DFT results

compound & space group & functional & result \\
\hline
CeHTe & P-6m2 & DFT (r2SCAN) & sizes of spin moments (with spin-orbit coupling, Ce) 0.93 μB \\
SnCoCu6S8 & F-43m & DFT (r2SCAN) & sizes of spin moments (with spin-orbit coupling, Co) 2.00 μB; net spin moment (with spin-orbit coupling) 1.35 μB per formula unit \\
NpMgSr2O6 & P21/c & DFT (r2SCAN) & sizes of spin moments (with spin-orbit coupling, Np) 0.94 μB \\
PaCeN2Se & I4mm & DFT (r2SCAN) & sizes of spin moments (with spin-orbit coupling, Ce) 0.73 μB; net spin moment (with spin-orbit coupling) 0.96 μB per formula unit \\
FeCrHf & Imma & DFT (r2SCAN) & sizes of spin moments (with spin-orbit coupling, Hf) 0.26 μB; sizes of spin moments (with spin-orbit coupling, Fe) 2.25 μB; net spin moment (with spin-orbit coupling) 1.78 μB per formula unit \\